DFT results

When Rb2Au2SeS3 (space group Amm2) is calculated with PBEsol, the static dielectric constant is 9.5.